Calculated properties

YbMgBi2 (space group P4/nmm) was studied in r2SCAN meta-GGA, where its mass density equals 8.79 g/cm³, its energy relative to competing phases equals 36 meV atom⁻¹, its atomisation energy per atom equals 2.68 eV atom⁻¹ and its Fermi-level density of states equals 0.63 per eV per atom.

Within r2SCAN meta-GGA, Hf₃KN₄ (space group R3̄m) is found to have a theoretical band gap of 0.00 eV.

LiBiHf2S6 (space group C2/m) was studied in HSE06 hybrid DFT, where its theoretical lowest direct bandgap equals 3.12 eV.

Within DFT (PBE), cadmium silicon diphosphide (CdSiP₂) (space group I4̄2d) is found to have a mass density of 3.88 g/cm³ and an atomisation energy per atom of 3.29 eV atom⁻¹. Measurements on CdSiP2 (I-42d) find a density of 3.97 g/cm³ (chalcopyrite, pycnometric).